Calculated properties

* In2AsP in P-4m2: PET-OMAD-S (machine-learned potential) unit cell volume 107.1 Å³, number of formula units Z 1
* Pt3Li in R-3m, #166: DFT-PBEsol unit cell volume (hexagonal axes) 168.1 Å³, number of formula units Z 3
* Na2Mo3Te3O16 in C2, #5: r2SCANh unit cell volume (Z = 2) 673.0 Å³
* LiHgC12 in P6/mmm: SevenNet-0 (machine-learned potential) unit cell volume (Z = 1) 201.0 Å³
* ilmenite-type ZnTiO3: r2SCAN+U unit cell volume (hexagonal axes) 309.9 Å³, number of atoms in the cell 30
* bütschliite K2CaC2O6: DFT (LDA) unit cell volume (hexagonal axes, 33 atoms) 420.2 Å³
* Rh6AsP3 in Fmm2: PET-MAD-S 1.6 (machine-learned potential) unit cell volume (40 atoms) 572.6 Å³, volume per atom 14.32 Å³
* LaYO3 in P-3m1: RPBE+SOC unit cell volume 156.1 Å³, number of atoms in the cell 10, volume per atom 15.61 Å³
* TaPd in P4/nmm, #129: PET-OMat-S (machine-learned potential) unit cell volume (4 atoms) 66.69 Å³
* TaGe2Sb in R3m, #160: PET-OMat-S (machine-learned potential) (remark: doubtful: it relaxed to a cell whose proportions differ from the given one's by over 8%) unit cell volume (hexagonal axes, Z = 3) 254.5 Å³
* Fe2Ir in Cmcm, #63: DFT-r2SCAN unit cell volume (Z = 4) 156.2 Å³
* HfFePd6 in P4/mmm, #123: DFT (LDA) unit cell volume 115.0 Å³, number of formula units Z 1
* Ta4N5 in I4/m, #87: DFT-PBEsol unit cell volume (Z = 2) 198.1 Å³
* Sr2InNbO6 in P4/mmm, #123: DFT-PBEsol unit cell volume 136.3 Å³, number of formula units Z 1
* Ca2Zn5Si in Amm2, #38: DFT-r2SCAN unit cell volume (Z = 2) 312.2 Å³
* HfGe in P21/m, #11: DFT-r2SCAN unit cell volume (16 atoms) 290.2 Å³
* half-Heusler HfIrBi: MS2 unit cell volume 258.1 Å³, number of atoms in the cell 12, volume per atom 21.50 Å³
* CdHgSeTe in P3m1, #156: PET-OMAD-S (machine-learned potential) unit cell volume (4 atoms) 125.9 Å³
* SrTiO3 in R3m, #160: DFT-r2SCAN unit cell volume (hexagonal axes) 180.1 Å³, number of atoms in the cell 15
* BaPtGe in P213: DFT-r2SCAN unit cell volume 313.2 Å³, number of atoms in the cell 12, volume per atom 26.10 Å³
* SnSi2CGe2 in P3m1, #156: DFT (LDA) unit cell volume 113.3 Å³, number of formula units Z 1
* In4N3P in Pm, #6: DFT-PBEsol unit cell volume 141.0 Å³, number of formula units Z 1, volume per atom 17.62 Å³
* Sc2Hf6Ga3C4Br in P-6m2, #187: DFT-r2SCAN unit cell volume (16 atoms) 261.1 Å³, volume per atom 16.32 Å³
* NiNb2F12 in R-3, #148: r2SCAN+U+rVV10 unit cell volume (hexagonal axes) 581.9 Å³, number of formula units Z 3
* SrMg6Y in P4/mmm, #123: r2SCAN+SOC unit cell volume (Z = 1) 221.3 Å³
* Co2YSi2 in I4/mmm, #139: DFT-PBE unit cell volume (10 atoms) 146.6 Å³
* Ta6TeS3 in Amm2: vdW-DF3-opt2 unit cell volume 380.8 Å³, number of formula units Z 2, volume per atom 19.04 Å³
* Ag2FeBr4 in Cmmm, #65: SevenNet-0 (machine-learned potential) unit cell volume 383.1 Å³, number of formula units Z 2, volume per atom 27.36 Å³
* Fe6N5 in R-3m, #166: DFT-r2SCAN unit cell volume (hexagonal axes) 356.1 Å³, number of atoms in the cell 33
* Li2CuAs in F-43m, #216: DFT-r2SCAN unit cell volume (Z = 4) 209.1 Å³
* Rh2In3 in P-3m1, #164: DFT-HSE06 unit cell volume (5 atoms) 95.37 Å³, volume per atom 19.07 Å³
* Li2Ga7 in Cm, #8: DFT-r2SCAN unit cell volume (Z = 4) 677.2 Å³, volume per atom 18.81 Å³